Formula & Symmetry & Case & Method & Remark & Result & lab value \\
\hline
SrCaZnSi3 & Fmmm & - & r²SCAN & - & volume per atom 22 Å3/atom & - \\
F1 N2 Pu2 & No. 12 & - & r²SCAN & - & Pu-site μ_spin magnitude (incl. SOC) 3.76 Bohr magnetons; N-site μ_spin magnitude (incl. SOC) 0.17 Bohr magnetons; net μ_spin (SOC) 8.67 μB per formula unit & - \\
K2Mg(CO3)2 & R-3m & - & r²SCAN & - & minimum C–O interatomic distance 1.29 Å; minimum Mg–O interatomic distance 2.09 Å; minimum K–O interatomic distance 2.73 Å & - \\
Cu1 Zr2 & No. 12 & - & r²SCAN & metallic, and in good metals electrons carry most of the heat & K/G 3.50; longitudinal acoustic velocity 4.65 km/s; speed of sound (transverse waves) 2.11 km/s; average elastic wave velocity v_m 2.38 km/s; Debye temperature T_D 264 K; minimum lattice thermal conductivity κ_min 0.68 W/m-K & - \\
Ca1 O8 Pu3 Rb4 & No. 166 & - & r²SCAN & - & E_form -2.7 eV atom⁻¹ & - \\
Ag2 Ca1 Si1 Te4 & No. 23 & - & r2SCAN+rVV10 & - & electronic density of states at the Fermi level N(E_F) 0.031 per eV per atom & - \\
Ga2 Se2 Te1 & No. 109 & - & strained cells' stresses (r2SCAN+rVV10) & - & longitudinal elastic constant supplied to AMSET 55 GPa & - \\
RuO3 & Cmc21 & - & r2SCAN+rVV10 & - & density ρ 5.35 g/cm3; cohesive energy of the solid 4.64 eV atom⁻¹ & - \\
orthorhombic CaNbO₃ & - & - & r²SCAN & may be too low, without LO-TO splitting & largest phonon frequency in the Brillouin zone 682 cm⁻¹ & - \\
Au1 Ga1 La1 Mg1 & No. 216 & - & HSE06 & - & B_0 66 GPa & - \\
F5 Mg1 Mo1 & No. 15 & - & r2SCAN+U & - & effective mass of electrons 3.30 m_e & - \\
Al3 Mg3 N5 & No. 160 & - & HSE06 & - & calculated smallest direct gap 2.80 eV; density ρ 3.10 g/cm3; energy above the convex hull of competing phases 118 meV/atom & Al3 Mg3 N5 (hexagonal): density = 3.05 g/cm³ \\
Fe1 Mg1 Mo3 O14 V1 & No. 4 & - & r2SCAN+U & without scattering by spins & κ_L along a at room temperature (BTE, r2SCAN+U) 1.00 W/m-K; κ_lat,b (300 K, BTE, r²SCAN+U) 1.29 W/m-K; lattice thermal conductivity along the c axis at room temperature (BTE, r2SCAN+U) 0.95 W/m-K; r2SCAN+U Boltzmann-transport lattice thermal conductivity κ_l along the highest-κ direction at room temperature 1.29 W/m-K; average lattice thermal conductivity of the isotopically pure crystal at room temperature (BTE, r2SCAN+U) 1.13 W/m-K & - \\
YCu11Si & C2/m & - & r²SCAN & - & unscreened Drude plasma frequency ħω_p 4.90 eV; smallest eigenvalue of the unscreened plasma frequency tensor 4.42 eV; energy of the lowest plasmon mode 13.13 eV; plasmonic quality factor −ε_1/ε_2 at 633 nm 0.85; solar absorptance at zero transmittance 29 %; light transmittance τ_v of a 10 nm layer 29 % & - \\
C2 Fr2 K1 O6 & No. 12 & - & r²SCAN & - & net μ_spin (SOC) 1.00 μB per formula unit & - \\
Ba1 P2 Si1 & No. 122 & - & r2SCAN+rVV10 & - & E_above_hull 38 meV/atom; cohesive energy of the solid 4.39 eV atom⁻¹; density ρ 3.87 g/cm3 & - \\
As1 Pt2 Te1 & No. 160 & - & r2SCAN+rVV10 & - & calculated single-layer band gap 0.00 eV & - \\
InGaP₂(112) (P-4m2) [zincblende (110)]/Si(110) (Fd-3m) heterointerface, lattice match 2 & - & - & r2SCAN+rVV10 & not checked against measurements & valence band offset E_v(InGaP₂) − E_v(Si) -0.19 eV; conduction band offset E_c(InGaP₂) − E_c(Si) 0.45 eV & - \\
Au1 Co8 & No. 139 & - & r²SCAN & - & mean net atomic charge of Co from Bader analysis 0.10 e; mean net atomic charge of Au from Bader analysis -0.79 e & - \\
Hg1 Mn1 O8 Tc2 & No. 164 & - & r2SCAN+U+rVV10 shifted to the HSE06 gap & - & calculated absorption onset energy minus bandgap 0.06 eV; direct absorption onset at α = 10 μm⁻¹ 2.07 eV; direct absorption coefficient at 589 nm 13 per μm; photovoltaic efficiency limit of a 0.5 μm film from direct optical transitions 21.3 % & - \\
Al1 Cd1 Sb1 Se1 & No. 160 & -3.6% biaxial (0001) strain at constant perpendicular cell length & HSE06 & - & calculated direct gap E_g,dir 1.274 eV & - \\
Nb2 Ru1 Zr2 & No. 139 & - & r²SCAN & metallic, and in good metals electrons carry most of the heat & K/G 2.75; longitudinal acoustic velocity 5.22 km/s; speed of sound (transverse waves) 2.58 km/s; average elastic wave velocity v_m 2.90 km/s; Debye temperature T_D 326 K; minimum lattice thermal conductivity κ_min 0.82 W/m-K & - \\
Cu2 Ir3 Y1 & No. 191 & - & r²SCAN & - & spectral width of the hyperbolic regime 0.00 eV; mean imaginary dielectric constant ε₂ due to interband transitions at wavelengths of 800 to 2500 nm 62 & - \\
B1 Ce6 N3 O6 & No. 4 & - & HSE06 & - & calculated band gap E_g 0.4 eV & - \\